DFT results

With r2SCAN+rVV10, we obtain for the (110) facet of Li2TlCa4InO8 (P4mm) an E_vac − E_CBM (semilocal DFT) of 3.13 eV and a surface ionisation potential from a semi-local functional of 3.80 eV.

With r2SCAN+rVV10, we obtain for the (001) facet of HoMoO4Br (C2/m) (remark: 4f levels left out) an E_vac − E_CBM (semilocal DFT) of 5.35 eV and a surface ionisation potential from a semi-local functional of 7.16 eV.

With r2SCAN+rVV10, we obtain for the (110) facet of orthorhombic Ba2In2O5 (remark: about 1.6 eV more on a face of like energy) an E_vac − E_CBM (semilocal DFT) of 2.54 eV and a surface ionisation potential from a semi-local functional of 3.88 eV.

With r2SCAN+rVV10, we obtain for the (112) facet of double perovskite Sr2CuTeO6 (remark: a learned potential puts a cut that couldn't be used 0.10 J/m² lower) an E_vac − E_CBM (semilocal DFT) of 5.39 eV and a surface ionisation potential from a semi-local functional of 6.18 eV.